Gd2Si2O7 [P-1], 155Gd Mössbauer spectrum by r2SCAN => ⟨δ⟩ relative to the SmPd3 source 0.57 mm/s